{"compound": "Al2PSb", "space_group": "R3m", "method": "PBE", "volume of the unit cell (hexagonal axes) [Å³]": 302.6, "number of atoms in the cell": 12}